Task: estimate the rVV10 result for ZnSnSeTe (space group P3m1) (on the lattice of CdSnSeTe) (remark: doubtful: the gap is so narrow that the bands may be crossed or inverted).
Answer: calculated Eg 0.09 eV